At the r²SCAN+rVV10 level, cubic ScAl3(100) on a β-NaN3(01-12) substrate shows a minimum distance across the interface d_min of 2.27 angstrom and an interface dipole of 1.73 eV. According to r²SCANh, Sr2InNbO6 (P21/c) has a formation enthalpy of -2.91 eV/atom. According to r²SCAN+rVV10, rhombohedral Bi4Se3(0001) on a hexagonal ZnS(0001)A [4H polytype] substrate (remark: this method failed a lab check: work of separation) has a separation work of 0.75 J/m². At the r2SCAN meta-GGA level, Y3Ni4P4 (Immm, No. 71) shows a stiffness matrix element C44 of 88.8 GPa, a stiffness matrix element C55 of 111 GPa and a stiffness matrix element C66 of 77.4 GPa.